TaMoNi₁₄ in P4/mmm, #123 was studied in r2SCAN, where its total magnetic moment per atom equals 0.25 μB/atom.